Calculated properties

Compound  Functional  Unit cell volume [Å³]  Number of atoms in the cell  Volume per atom [Å³]
ottemannite tin sesquisulfide  r2SCAN meta-GGA  497.2  20  24.86